DFT results

With HSE, we obtain for NiPS4 (C2/m) a total magnetic moment of 1.00 μB per formula unit.

Calculations on Au₈V (I4/mmm, tetragonal) with r²SCAN (remark: not the ground state) yield a total magnetic moment per formula unit of 3.12 μB.